Ga2NP [R3m] by DFT (PBEsol) => volume of the unit cell (hexagonal axes, Z = 3) 186.5 Å³
HfIrSn [P-62m] by DFT (PBE) => volume of the unit cell 173.8 Å³, number of formula units Z 3
Pb4STe2Se [I4/mmm] by hybrid DFT (HSE06) => cell volume 1006 Å³, number of formula units Z 4
CuLuSrS3 [Cmcm] by DFT (PBE) => volume of the conventional unit cell 513.4 Å³, number of atoms in the cell 24
HgPdMgCa2 [Imm2] by DFT (PBEsol) => unit-cell volume 243.4 Å³, number of atoms in the cell 10, volume per atom 24.34 Å³
Rh5Ge2Si [Pbam] by PET-OMat-S (machine-learned potential) => volume of the unit cell (Z = 2) 226.7 Å³
PtNiFe2 [P4/mmm] by DFT (PBEsol) => volume of the conventional unit cell (4 atoms) 48.55 Å³
Al16Sr7GeSi16O64 [P1] by DFT (PBEsol) => unit cell volume (104 atoms) 1411 Å³
WC-type MoC by DFT (PBE) => volume of the unit cell (2 atoms) 20.77 Å³
NbSiC2 [P3m1] by DFT (r2SCAN) => volume of the unit cell 98.42 Å³, number of atoms in the cell 8, volume per atom 12.30 Å³
LuFeCo4Al7 [Imm2] by DFT (PBE) => unit cell volume (Z = 2) 360.9 Å³, volume per atom 13.88 Å³
Au2SiS3 [Cc] by HISS+SOC => unit-cell volume (Z = 4) 551.1 Å³
SnCdO2 [Cmc21] by DFT (LDA) (remark: doubtful: it relaxed to a cell whose proportions differ from the given one's by over 8%) => conventional cell volume (16 atoms) 226.6 Å³
Ta16AgAu [C2/m] by DFT (PBEsol) => unit-cell volume 631.9 Å³, number of atoms in the cell 36
Sn4Au2HfCa [P4/mmm] by DFT (PBEsol) => conventional cell volume 174.3 Å³, number of atoms in the cell 8, volume per atom 21.78 Å³
Mo3MgN4 [R-3m] by DFT (r2SCAN) => unit cell volume (hexagonal axes) 235.4 Å³, number of atoms in the cell 24, volume per atom 9.810 Å³
Li2RbAsCl6 [R-3] by DFT (PBEsol) => cell volume (hexagonal axes, Z = 3) 804.1 Å³, volume per atom 26.80 Å³
Pt3NiTi4Ge4 [P-43m] by MS0 => volume of the conventional unit cell 200.0 Å³, number of atoms in the cell 12
MoVB3 [C2/m] by MACE-MPA-0 (machine-learned potential) => cell volume V (Z = 8) 355.5 Å³
2H-WTe2 [P63/mmc] by r²SCAN+rVV10 => volume of the unit cell 155.0 Å³, number of atoms in the cell 6
Sn6Cu3La2 [I4mm] by DFT (PBEsol) => volume of the conventional unit cell (22 atoms) 509.5 Å³
WTi2O7 [C2/m] by DFT (r2SCAN) => volume of the unit cell (60 atoms) 759.6 Å³, volume per atom 12.66 Å³
BeCN2 [I-4m2] by r²SCAN+rVV10 => unit cell volume 74.95 Å³, number of atoms in the cell 8
Cd5MgS3Se3 [P3m1] by DFT (PBE) => volume of the conventional unit cell 329.1 Å³, number of atoms in the cell 12